Calculated properties

- Al4 In1 Te7 (Pmn2₁): r2SCAN+rVV10 m_e*[100] 1.4 m_0, conduction-band effective mass along b 2.4 m_0, m_e* along c 17 m_0
- As1 Cl1 S2 Sr4 (I4/mmm): r2SCAN+rVV10 m_n* parallel to the (001) plane 0.38 m_0, m_e* along c 0.47 m_0
- Cl5 Cs2 Ge1 Li1 (Cmc2₁): r2SCAN+rVV10 m_e*[100] 0.36 m_0, m_e* along c 5.2 m_0
- S6 Tl3 Tm2 Y1 (C2/m): r2SCAN+rVV10 electron effective mass perpendicular to the ab plane 0.66 m_0, conduction-band effective mass along b 1.1 m_0, m_e*[100] 1.1 m_0